Simulation summary

r2SCAN gives orthorhombic TaNiRuRh (Pmmm) a formation energy relative to the convex hull of 20 meV atom⁻¹, a cohesive energy of 6.49 eV per atom, a DOS at E_F of 0.74 per eV per atom, a band-structure Sommerfeld coefficient γ_band of 7.00 mJ/(mol K²), a mass density of 13.45 g cm⁻³ and a ΔE_f with SOC of -0.407 eV per atom.

r2SCAN gives tetragonal La2AlSi2 (P4/mbm) a formation energy relative to the convex hull of 91 meV atom⁻¹, a cohesive energy of 4.84 eV per atom, a DOS at E_F of 0.44 per eV per atom, a band-structure Sommerfeld coefficient γ_band of 5.15 mJ/(mol K²) and a mass density of 5.05 g cm⁻³.

r2SCAN gives monoclinic Ba4GeSb (C2/c) a formation energy relative to the convex hull of 71 meV atom⁻¹, a cohesive energy of 3.24 eV per atom, a DOS at E_F of 0.47 per eV per atom, a band-structure Sommerfeld coefficient γ_band of 6.66 mJ/(mol K²), a mass density of 4.62 g cm⁻³ and a ΔE_f with SOC of -0.813 eV per atom.

r2SCAN gives tetragonal ScIn2 (I4_1/amd) a formation energy relative to the convex hull of 7 meV atom⁻¹, a cohesive energy of 3.40 eV per atom, a DOS at E_F of 0.56 per eV per atom, a band-structure Sommerfeld coefficient γ_band of 3.96 mJ/(mol K²) and a mass density of 6.72 g cm⁻³.

r2SCAN predicts that cubic LaScGa2 (Fm-3m) has a formation energy relative to the convex hull of 126 meV atom⁻¹, a cohesive energy of 3.99 eV per atom, a DOS at E_F of 0.46 per eV per atom, a band-structure Sommerfeld coefficient γ_band of 4.36 mJ/(mol K²) and a mass density of 5.87 g cm⁻³.

r2SCAN predicts that AgNb6Se8 (P-3) has a formation energy relative to the convex hull of 81 meV atom⁻¹, a cohesive energy of 4.99 eV per atom, a DOS at E_F of 0.30 per eV per atom, a band-structure Sommerfeld coefficient γ_band of 10.5 mJ/(mol K²) and a mass density of 7.09 g cm⁻³.

r2SCAN gives orthorhombic CeAgSi2 (Cmcm) a formation energy relative to the convex hull of 0.0 meV atom⁻¹, a cohesive energy of 4.59 eV per atom, a DOS at E_F of 0.39 per eV per atom, a band-structure Sommerfeld coefficient γ_band of 3.72 mJ/(mol K²) and a mass density of 6.40 g cm⁻³.

r2SCAN gives monoclinic Ca3In2 (C2/c) a formation energy relative to the convex hull of 16 meV atom⁻¹, a cohesive energy of 2.71 eV per atom, a DOS at E_F of 0.58 per eV per atom, a band-structure Sommerfeld coefficient γ_band of 6.85 mJ/(mol K²) and a mass density of 3.72 g cm⁻³.

r2SCAN predicts that rhombohedral Zr2MnZn16 (R3m) has a formation energy relative to the convex hull of 15 meV atom⁻¹, a cohesive energy of 2.19 eV per atom, a DOS at E_F of 0.25 per eV per atom, a band-structure Sommerfeld coefficient γ_band of 11.0 mJ/(mol K²) and a mass density of 7.60 g cm⁻³.

r2SCAN gives monoclinic Sr2IrZn2 (C2/m) a formation energy relative to the convex hull of 6 meV atom⁻¹, a cohesive energy of 3.06 eV per atom, a DOS at E_F of 0.44 per eV per atom, a band-structure Sommerfeld coefficient γ_band of 5.15 mJ/(mol K²), a mass density of 6.49 g cm⁻³ and a ΔE_f with SOC of -0.317 eV per atom.

r2SCAN gives Ac5Pd2O12 (C2/m) a formation energy relative to the convex hull of 14 meV atom⁻¹, a cohesive energy of 5.74 eV per atom, a DOS at E_F of 0.40 per eV per atom, a band-structure Sommerfeld coefficient γ_band of 17.7 mJ/(mol K²), a mass density of 8.07 g cm⁻³ and a ΔE_f with SOC of -2.594 eV per atom.

r2SCAN predicts that cubic TiFeIrGe (F-43m) has a formation energy relative to the convex hull of 75 meV atom⁻¹, a cohesive energy of 5.60 eV per atom, a DOS at E_F of 0.30 per eV per atom, a band-structure Sommerfeld coefficient γ_band of 2.80 mJ/(mol K²), a mass density of 11.24 g cm⁻³ and a ΔE_f with SOC of -0.501 eV per atom.

r2SCAN gives monoclinic Ag4Al5 (C2/m) a formation energy relative to the convex hull of 53 meV atom⁻¹, a cohesive energy of 3.26 eV per atom, a DOS at E_F of 0.32 per eV per atom, a band-structure Sommerfeld coefficient γ_band of 6.84 mJ/(mol K²) and a mass density of 6.35 g cm⁻³.

r2SCAN predicts that tetragonal LaCoSb2 (P4/nmm) has a formation energy relative to the convex hull of 85 meV atom⁻¹, a cohesive energy of 4.17 eV per atom, a DOS at E_F of 0.42 per eV per atom, a band-structure Sommerfeld coefficient γ_band of 3.92 mJ/(mol K²), a mass density of 7.39 g cm⁻³ and a ΔE_f with SOC of -0.730 eV per atom.

r2SCAN predicts that Sc2ZrAl2 (Cmcm) has a formation energy relative to the convex hull of 51 meV atom⁻¹, a cohesive energy of 4.58 eV per atom, a DOS at E_F of 0.27 per eV per atom, a band-structure Sommerfeld coefficient γ_band of 3.15 mJ/(mol K²) and a mass density of 3.86 g cm⁻³.

r2SCAN gives orthorhombic Sc7GeS5 (Cmcm) a formation energy relative to the convex hull of 15 meV atom⁻¹, a cohesive energy of 5.41 eV per atom, a DOS at E_F of 0.60 per eV per atom, a band-structure Sommerfeld coefficient γ_band of 18.5 mJ/(mol K²) and a mass density of 3.77 g cm⁻³.

r2SCAN predicts that Pd2PtSn (F-43m) has a formation energy relative to the convex hull of 63 meV atom⁻¹, a cohesive energy of 4.70 eV per atom, a DOS at E_F of 0.41 per eV per atom, a band-structure Sommerfeld coefficient γ_band of 3.84 mJ/(mol K²), a mass density of 13.49 g cm⁻³ and a ΔE_f with SOC of -0.396 eV per atom.

r2SCAN gives orthorhombic Sr5Rh14B10 (Fmmm) a formation energy relative to the convex hull of 0.0 meV atom⁻¹, a cohesive energy of 5.70 eV per atom, a DOS at E_F of 0.18 per eV per atom, a band-structure Sommerfeld coefficient γ_band of 12.2 mJ/(mol K²) and a mass density of 8.27 g cm⁻³.

r2SCAN gives tetragonal ScTiAu4Al2 (P4/mmm) a formation energy relative to the convex hull of 41 meV atom⁻¹, a cohesive energy of 4.31 eV per atom, a DOS at E_F of 0.31 per eV per atom, a band-structure Sommerfeld coefficient γ_band of 5.76 mJ/(mol K²), a mass density of 11.41 g cm⁻³ and a ΔE_f with SOC of -0.633 eV per atom.

r2SCAN+rVV10 predicts that HfZr3Bi4 (Pmmn) has a formation energy relative to the convex hull of 60 meV atom⁻¹, a cohesive energy of 4.75 eV per atom, a DOS at E_F of 0.55 per eV per atom, a band-structure Sommerfeld coefficient γ_band of 10.48 mJ/(mol K²), a mass density of 10.58 g cm⁻³ and a ΔE_f with SOC of -0.381 eV per atom.

r2SCAN+rVV10 gives Ag2AsTeS4 (P1) a formation energy relative to the convex hull of 81 meV atom⁻¹, a cohesive energy of 3.07 eV per atom, a DOS at E_F of 0.24 per eV per atom, a band-structure Sommerfeld coefficient γ_band of 4.48 mJ/(mol K²), a mass density of 4.58 g cm⁻³ and a ΔE_f with SOC of -0.040 eV per atom.

r2SCAN gives orthorhombic Y3Ga2Si3 (Cmcm) a formation energy relative to the convex hull of 74 meV atom⁻¹, a cohesive energy of 4.71 eV per atom, a DOS at E_F of 0.36 per eV per atom, a band-structure Sommerfeld coefficient γ_band of 6.80 mJ/(mol K²) and a mass density of 4.98 g cm⁻³.

r2SCAN gives trigonal La2Au4ZnBi (P-3m1) a formation energy relative to the convex hull of 68 meV atom⁻¹, a cohesive energy of 3.90 eV per atom, a DOS at E_F of 0.37 per eV per atom, a band-structure Sommerfeld coefficient γ_band of 7.04 mJ/(mol K²), a mass density of 11.57 g cm⁻³ and a ΔE_f with SOC of -0.732 eV per atom.

r2SCAN gives cubic ScCu4Au (F-43m) a formation energy relative to the convex hull of 0.0 meV atom⁻¹, a cohesive energy of 4.17 eV per atom, a DOS at E_F of 0.54 per eV per atom, a band-structure Sommerfeld coefficient γ_band of 7.68 mJ/(mol K²), a mass density of 10 g cm⁻³ and a ΔE_f with SOC of -0.339 eV per atom.